According to r2SCAN+D4, ordered GaSb0.5P0.5 (space group P-4m2) has an energy of mixing from GaSb and GaP in the F-43m structure of 79.44 meV/atom.